DFT-r2SCAN predicts that WCrSi₄ [P4/mmm] has a plasma frequency of 2.10 eV, a rms Fermi velocity of 5.96 ×10⁵ m/s, a resistivity times mean free path of 67.5 ×10⁻¹⁶ Ω m², a lowest plasma frequency of 1.88 eV, a highest plasma frequency of 2.49 eV and a resistivity times mean free path along best axis of 47.1 ×10⁻¹⁶ Ω m².
DFT-r2SCAN gives Mg₇Au₂In [I4/mmm] (remark: metallic, and in good metals electrons carry most of the heat) a bulk over shear modulus of 1.95, a longitudinal sound speed of 4.22 km/s, a transverse sound speed of 2.33 km/s, a mean sound speed of 2.60 km/s, a Debye temperature of 277 K and a minimum lattice thermal conductivity of 0.64 W/(m K).
DFT-r2SCAN gives ordered MnCoGe₀.₂₅Si₀.₇₅ [Pm] a surface energy of the lowest termination of the easiest face of 1.49 J/m² and a work function of the lowest termination of the easiest face of 4.42 eV.
DFT-HSE06 predicts that the Y 3d5/2 core level of X2-Y2SiO5 [C2/c] has a binding energy from the valence band top of 153.37 eV.
DFT-HSE06 gives holes in PrSF [P4/nmm] a highest power factor over relaxation time (300 K) of 18 ×10¹⁰ W/(m K² s), a highest power factor over relaxation time (600 K) of 37 ×10¹⁰ W/(m K² s) and a highest power factor over relaxation time (900 K) of 64 ×10¹⁰ W/(m K² s).
r2SCAN+rVV10 predicts that Ba₂Ca₂BiPO [I4mm] has a nearest neighbours (Ca–O) of 2.39 Å, a nearest neighbours (Ba–O) of 2.65 Å, a nearest neighbours (Ca–P) of 3.12 Å and a nearest neighbours (Ca–Bi) of 3.34 Å.
r2SCAN+rVV10 predicts that I41/amd Sn(100) on P-3m1 CaMg2As2(0001), fit 3 (remark: this method failed a lab check: work of separation) has a work of separation of 0.715 J/m².
r2SCAN+rVV10 predicts that Ag₂ZnSnTe₃S [Cm] (temperature: 300 K) has a lattice thermal conductivity within one 100 nm grain (a) of 0.90 W/(m K), a lattice thermal conductivity within one 100 nm grain (b) of 0.76 W/(m K) and a lattice thermal conductivity within one 100 nm grain (c) of 0.63 W/(m K).
rVV10 gives In2GaTeSe2 [P3m1] a bulk modulus of 28 GPa.
DFT-r2SCAN gives Sc₂ZrN₃ [P-3m1] a plasma frequency of 4.98 eV, a rms Fermi velocity of 8.27 ×10⁵ m/s, a resistivity times mean free path of 16.7 ×10⁻¹⁶ Ω m², a lowest plasma frequency of 3.55 eV, a highest plasma frequency of 5.56 eV and a resistivity times mean free path along best axis of 13.6 ×10⁻¹⁶ Ω m².
DFT-r2SCAN gives Cu2TeSe [R3m] a nearest neighbours (Cu–Se) of 2.33 Å and a nearest neighbours (Cu–Te) of 2.52 Å.
r2SCAN+rVV10 with HSE06 band edges gives a Co₂AlSi₂(01-11)/NaBr(100) Schottky contact (remark: this method failed a lab check: a barrier's change between two metals on one substrate) an electron barrier of 2.54 eV and a hole barrier of 2.80 eV.